Simulation summary

RbCu2VSe2S2 [Ama2] / r2SCAN meta-GGA / bulk modulus: 26 GPa
MgWB4 [Immm, orthorhombic] / r2SCAN meta-GGA / resistivity times mean free path along worst axis: 29.1 ×10⁻¹⁶ Ω m²
PbZrS3 [Pnma, orthorhombic] / r2SCAN meta-GGA / bulk modulus: 32 GPa
amorphous Al39Si39La22 oxynitride with 34% N / a learned potential / density: 3.848 g/cm³ / number density: 76.439 atoms/nm³ / mean coordination of the cations: 4.780
GeBr4 [I-42m] / HSE06+BSE / binding energy of the lowest direct exciton: 2.214 eV / energy of the lowest bright exciton: 2.926 eV
Sr2Ta2O7 [Fd-3m, cubic], electrons in the conduction band / HSE06 with spin–orbit coupling / highest power factor over relaxation time (300 K): 7.4 ×10¹⁰ W/(m K² s) / highest power factor over relaxation time (600 K): 16 ×10¹⁰ W/(m K² s) / highest power factor over relaxation time (900 K): 20 ×10¹⁰ W/(m K² s)
Ta4CN3 [P63/mmc, hexagonal], compare: mixture / RPBE / volume in RPBE: 11.14 Å³ per atom / formation energy in RPBE: -0.829 eV per atom
MnV2Te4 [Fd-3m, cubic] / r2SCAN+rVV10 / volume: 26.9 Å³ per atom
SrW0.65Mo0.35O4 [I41/a], random alloy / HSE06 hybrid DFT / gaps to the conduction edge at other points (near k = (0.36, 0.54, 0)): 5.65 eV
ZrTe2Se [P21/m, monoclinic], (102) slab / r2SCAN+D4 / surface energy: 0.22 J/m²
Cs2NaFe(CN)6 [P21/c, monoclinic] / r2SCAN meta-GGA / elastic constant (C46): 0.7 GPa
Nb2Ir3 [Immm] / DFT (PBEsol) / density of states within about 0.2 eV of the Fermi level: 0.880 states/eV per atom / shear modulus (Hill average): 123.0 GPa / Young's modulus (Hill average): 323.8 GPa / Poisson's ratio (Hill average): 0.316 / longitudinal speed of sound in a polycrystal: 5.262 km/s / transverse speed of sound in a polycrystal: 2.729 km/s